First-principles data

compound, space group, system, functional, remark, result
Cu3Ge, "Imm2, No. 44", -, r2SCAN, -, "optical dielectric constant (real part, 633 nm) -14; ε″(633 nm) 23"
MnSAt, "Pmmn, No. 59", -, r2SCAN+rVV10, -, modulus of the Mn atomic spin moment with SO coupling 3.83 μ_B
Bi14Mo5O36, "C2, No. 5", "N on the O site, Wyckoff 4c, x = 0.2, y = 0.75, z = 0.96, in the chemical potential limit that most favors the defect", r2SCAN with HSE06 band edges, -, defect formation energy of the +3 charge state for E_F at the valence band edge -0.30 eV; defect formation energy of the +2 charge state for E_F at the valence band edge 0.69 eV; defect formation energy of the -1 charge state for E_F at the valence band edge 4.36 eV
ThCdNAs, "R-3m, No. 166", -, PBEsol, -, heat of formation -1.1 eV per atom
SrPuO2Br, "P2_1/m, No. 11", -, r2SCAN+U, -, absolute value of the nuclear quadrupole coupling constant of bromine 26.5 MHz; max. NQR freq. (Br) 13.3 MHz
ZrV2B6, "P6/mmm, No. 191", same cell size and shape as NbV2B6, rev-vdW-DF2, -, calculated E_g 0.0 eV
Y6CS5, C2/m, -, r2SCAN, -, partial DOS of Y 4d states at E_F per eV and Y atom 0.58; partial DOS of C 2p states at E_F per eV and C atom 0.074; partial DOS of S 3p states at E_F per eV and S atom 0.063
C11H16ClN5O2, "Cc, No. 9", -, r2SCAN+rVV10, -, electric field gradient V_zz at Cl 33.5 ×10²¹ V/m²; quadrupole asymmetry parameter for chlorine 0.22; absolute value of the nuclear quadrupole coupling constant of chlorine 66.1 MHz; max. NQR freq. (Cl) 33.3 MHz
KAgB2Br8, "R-3, No. 148", -, r2SCAN+rVV10, -, E(VB) − E(VB−1) 0.07 eV
AgCd2GaS4, "I-42m, No. 121", -, r2SCAN, -, electric field gradient V_zz at Ag 6.32 ×10²¹ V/m²; quadrupole asymmetry parameter for silver 0.00; electric field gradient V_zz at Cd -0.23 ×10²¹ V/m²; quadrupole asymmetry parameter for cadmium 0.00; electric field gradient V_zz at Ga 0.08 ×10²¹ V/m²; quadrupole asymmetry parameter for gallium 0.00
Co5Ir, "C2/m, No. 12", -, r2SCAN, -, free-carrier plasma frequency 6.13 eV; rms Fermi velocity ⟨v_F²⟩^(1/2) 4.85 ×10⁵ m/s; resistivity–mean free path product (ρλ) 7.34 ×10⁻¹⁶ Ω m²; lowest free-carrier plasma energy 5.95 eV; Drude plasma energy (maximum over directions) 6.31 eV; ρλ along the most favorable axis 6.55 ×10⁻¹⁶ Ω m²
LaIrGe, "P6_3/mmc, No. 194", -, r2SCAN, -, electronic density of states N(E_F) with SO coupling 0.81 per eV per atom
BaCu2V2O8, "P-1, No. 2", -, r2SCAN, -, mean-field transition temperature T_MF 166 K; Θ_CW -117 K; spin-wave bandwidth 110 meV; fastest spin-wave speed 36 km/s
chalcopyrite MgGeP2, -, -, HSE06, -, optical absorption threshold at 10 per micron 3.061 eV; optical reflectance for 589 nm light 25.68 %; optical constant n at 589 nm 3.055; k at 589 nm 0.000; optical constant n at 193 nm 2.132; k at 193 nm 2.414
Y2ZrPd9, "P4/mmm, No. 123", "Pt on the Pd site (site 4 of 4), 1 of 18 replaced", r2SCAN+D3(BJ)-ATM+SOC, doubtful: it includes the strain energy of another functional's geometry, ΔE_sub -0.3 eV
AgScP2Se6, "P-31c, No. 163", N on the Se site, r2SCAN+rVV10 with HSE06 band edges, -, trap level E_t − E_v (0/-1) 0.14 eV; trap depth E_c − E_t (0/-1) 2.25 eV